YCu₆Al₆ (space group Immm) by r²SCAN -> unit cell volume (Z = 2) 370.8 Å³
CsSrAsO3 (space group P3) by r²SCAN -> unit cell volume 252.0 Å³, number of formula units Z 2, volume per atom 21.00 Å³